Within rev-vdW-DF2, InAs in P4/nmm is found to have a volume of the conventional unit cell of 99.19 Å³, a number of formula units Z of 2 and a volume per atom of 24.80 Å³.